Q: What does HSE06 give for GaPV₂O₈ in No. 12 (remark: another spin order may be lower)?
A: The total spin moment is 2.00 μB/formula unit.

Task: estimate the r2SCAN result for Li₃Ge₄Br₁₁ in No. 2.
Answer: total spin moment 0.00 μB/formula unit

Task: estimate the r²SCAN+rVV10 result for La₂SrSb₂ in No. 127.
Answer: total spin moment 0.00 μB/formula unit

Task: estimate the r2SCAN result for MgMoN2 in R3m.
Answer: total spin moment 0.00 μB/formula unit

Task: estimate the r2SCAN result for Ag₂Pd₃ in No. 166.
Answer: total spin moment 0.68 μB/formula unit

Q: What does r2SCAN give for CuCo₂HoB₂ in No. 65 (remark: 4f moments left out)?
A: The total spin moment is 0.00 μB/formula unit.

Q: What does r2SCAN give for AlZnCu in No. 216?
A: The total spin moment is 0.00 μB/formula unit.

Task: estimate the r2SCAN result for Sc5Pt2Sb in I4/mcm.
Answer: total spin moment 0.00 μB/formula unit

Q: What does HSE06 give for Bi6ZrO12 in P1?
A: The total spin moment is 0.00 μB/formula unit.

Task: estimate the r2SCAN result for V₃Bi₂Rb₃O₁₂ in No. 15.
Answer: total spin moment 0.00 μB/formula unit

Task: estimate the r2SCAN result for Sn₂Hg₂Ba in No. 194.
Answer: total spin moment 0.00 μB/formula unit

Q: What does r2SCAN give for SnPb₁₉O₂₀ in No. 75?
A: The total spin moment is 0.00 μB/formula unit.

Q: What does r2SCAN give for Rb₃Ba₇₀B₂₄O₇₂P₂₃ in No. 164?
A: The total spin moment is 0.00 μB/formula unit.

Q: What does r²SCAN+D4 give for Bi₃Rh₂I₂ in No. 166?
A: The total spin moment is 0.00 μB/formula unit.

Task: estimate the r2SCAN result for Pb₂SrBa₂O₇ in No. 29.
Answer: total spin moment 0.00 μB/formula unit

Q: What does r²SCAN+U give for PuAgSrCl₆ in No. 163?
A: The total spin moment is 5.00 μB/formula unit.

Task: estimate the PBE result for Ni₂Co₄Rh in No. 160 (remark: another spin order may be lower).
Answer: total spin moment 8.78 μB/formula unit

Task: estimate the LAK result for CaMg4Mn in P-6m2 (remark: another spin order may be lower).
Answer: total spin moment 4.20 μB/formula unit

Q: What does r2SCAN give for TcNd₃O₇ in No. 38 (remark: 4f moments left out)?
A: The total spin moment is 0.00 μB/formula unit.

Task: estimate the PBE+U result for Gd₂Mg₂Sr₃Sb₆ in No. 55 (remark: another spin order may be lower).
Answer: total spin moment 14.08 μB/formula unit

Task: estimate the PBEsol result for Hf2FeIr2NiAl2 in P-4m2.
Answer: total spin moment 0.14 μB/formula unit

Task: estimate the r2SCAN result for Be₂CoMn in No. 225.
Answer: total spin moment 3.4 μB/formula unit

Q: What does r²SCAN+rVV10 give for Mo₃Te₅ in No. 166 (remark: the magnetic order is undecided)?
A: The total spin moment is 0.20 μB/formula unit.

Task: estimate the r2SCAN result for NiP₂O₆ in No. 162 (remark: not the ground state).
Answer: total spin moment 2.00 μB/formula unit

Q: What does r2SCAN give for BiClF₈ in No. 63?
A: The total spin moment is 0.00 μB/formula unit.

Q: What does PBE give for CrLi₂Te₂ in No. 115 (remark: another spin order may be lower)?
A: The total spin moment is 4.0 μB/formula unit.

Task: estimate the r2SCAN result for CaLa2S4 in I-42d.
Answer: total spin moment 0.00 μB/formula unit

Q: What does r²SCANh give for BeSiP₂ in No. 122?
A: The total spin moment is 0.00 μB/formula unit.

Q: What does HLE17 give for Pt₂RuO₆ in No. 162 (remark: another spin order may be lower)?
A: The total spin moment is 0.65 μB/formula unit.

Task: estimate the r²SCAN+D4 result for BiSc2Se3I3 in Pmmn.
Answer: total spin moment 0.00 μB/formula unit

Task: estimate the r²SCAN+rVV10 result for Cs3GdO3 in C2/m.
Answer: total spin moment 0.00 μB/formula unit

Task: estimate the r²SCAN+rVV10 result for Bi₁₂Ni₄La in No. 204.
Answer: total spin moment 0.00 μB/formula unit